Simulation summary

MoRe$_2$S$_5$Te (Cm) by rVV10 (remark: doubtful: the cell and its end members may not have kept one structure) → mixing energy relative to Mo$_3$S$_5$Te and Re$_3$S$_5$Te in the Cm structure 4.951 meV atom⁻¹